Mo2CoPtSi2 [R-3m, #166] / PBEsol / cell volume (hexagonal axes): 282.6 Å³ / number of atoms in the cell: 18 / volume per atom: 15.70 Å³
Pb2Si6C5Ge3 [P3m1, #156] / GFN1-xTB (tight binding) / unit cell volume (Z = 1): 267.2 Å³ / volume per atom: 16.70 Å³
ReP2 [Pnnm, #58] / r²SCAN / unit cell volume: 91.20 Å³ / number of atoms in the cell: 6
Ru5NiAl6 [Cmmm, #65] / PET-OMat-S (machine-learned potential) / unit cell volume (24 atoms): 319.7 Å³
Sr3RhN3 [P6_3/m, #176] / r²SCAN / cell volume V: 270.2 Å³ / number of atoms in the cell: 14
aluminum arsenate [P3_121, #152] / PBE / cell volume V (18 atoms): 261.9 Å³
Ta3ZrNb2N3 [Cm, #8] / PBEsol / unit cell volume (Z = 2): 242.5 Å³
KPd2Cd2 [I4/mmm, #139] / r²SCAN / unit cell volume (10 atoms): 233.2 Å³ / volume per atom: 23.32 Å³
Hf2VSe6 [R-3, #148] / rev-vdW-DF2 / cell volume (hexagonal axes, Z = 3): 623.0 Å³ / volume per atom: 23.08 Å³
Mg2Cd2TeS3 [Cm, #8] / r²SCAN / unit cell volume: 420.7 Å³ / number of atoms in the cell: 16
1T'-tantalum ditelluride [C2/m, #12] / HSE06+D3(BJ) / unit cell volume: 433.3 Å³ / number of formula units Z: 6 / volume per atom: 24.07 Å³
Ir2PtNi [Pmmm] / r²SCAN / cell volume (4 atoms): 54.82 Å³